Calculated properties

PdZnF6 (space group R-3, No. 148) | r²SCAN, harmonic | square root of the one-axis MSD of fluorine atoms at 298 K calculated with the r²SCAN functional: 0.113 Å